DFT results

r²SCAN run on monoclinic La(SH)S [P2_1/m] finished: cell volume = 179.3 Å³, number of formula units Z = 2